First-principles data

Formula & Symmetry & Functional & Magnitude of d33 along [001] [pC/N] \\
\hline
NaErTi₂O₆ & Pmc2₁, No. 26 & r2SCAN+rVV10, for one domain at 0 K & 11.8 \\